Calculated properties

rhombohedral MgGe2 [R-3m]; DFT (LDA); unit cell volume (hexagonal axes): 180.5 Å³; number of formula units Z: 3
monoclinic Zn2SeTe [Cm]; PBE+D3(BJ); volume of the conventional unit cell: 411.1 Å³; number of formula units Z: 4; volume per atom: 25.69 Å³
monoclinic NaRbSiO3 [Pc]; DFT-PBEsol; unit cell volume (24 atoms): 363.1 Å³
monoclinic Ga2Pb2Te5 [Cm]; DFT-PBE; unit-cell volume (Z = 2): 642.6 Å³
CoNi3 [R-3m]; MEAM (force field); volume of the conventional unit cell (hexagonal axes, 12 atoms): 131.5 Å³
CoCu3Au4In4 [P2/m]; PET-OMat-S (machine-learned potential); volume of the unit cell (Z = 1): 233.2 Å³; volume per atom: 19.43 Å³
orthorhombic Sn4Pt [Ccce]; DFT-PBEsol; unit cell volume: 466.4 Å³; number of formula units Z: 4
Au2Ag8InSn [Cm]; DFT-HSE06; conventional cell volume: 444.7 Å³; number of formula units Z: 2; volume per atom: 18.53 Å³